First-principles data

We ran AFQMC on AlSeH (P1) and found that its cohesive energy is 3.438 eV/atom.

When FeAl2 (Fddd) is calculated with r2SCAN meta-GGA, the cohesive energy is 4.18 eV/atom and the density is 4.66 g/cm³.

We ran r2SCAN meta-GGA on Ca2La5Y (I4/mmm, no. 139) and found that its cohesive energy is 3.44 eV/atom and its density is 4.69 g/cm³.

We ran AFQMC on SbSI (C2/m) and found that its cohesive energy is 2.775 eV/atom.

When Sr4Zn (I4/mmm, no. 139) is calculated with r2SCAN meta-GGA, the cohesive energy is 1.79 eV/atom and the density is 3.09 g/cm³.

When TlF (P4/nmm, no. 129) is calculated with AFQMC, the cohesive energy is 3.396 eV/atom. In the lab, TlF (Pbcm) shows a cohesive energy of 582 kJ/mol (heats of formation).

We ran r2SCAN+rVV10 on NpH4I5 (P1, no. 1) and found that its cohesive energy is 2.63 eV/atom, its density is 4.71 g/cm³ and its formation energy with spin-orbit coupling is -0.448 eV/atom.

We ran r2SCAN meta-GGA on BaSr8Ca2 (C2/m, no. 12) and found that its cohesive energy is 1.77 eV/atom and its density is 2.46 g/cm³.

When BaSr6Ca8 (R-3, no. 148) is calculated with r2SCAN meta-GGA, the cohesive energy is 1.95 eV/atom and the density is 2.17 g/cm³.

We ran r2SCAN meta-GGA on 57R-SiC (R3m, no. 160) and found that its cohesive energy is 6.44 eV/atom and its density is 3.22 g/cm³. Experiment gives SiC (3C, F-43m) a cohesive energy of 1239.9 kJ/mol (298 K, enthalpy of atomisation from thermochemical data). Experiment gives SiC (α (6H), P63mc) a density of 3.2 g/cm³.

When Sr5P3 (C2/m) is calculated with r2SCAN+rVV10, the cohesive energy is 3.67 eV/atom and the density is 3.61 g/cm³.

We ran r2SCAN+rVV10 on BaI4 (P-1, no. 2) and found that its cohesive energy is 2.84 eV/atom, its density is 5.03 g/cm³ and its formation energy with spin-orbit coupling is -1.217 eV/atom.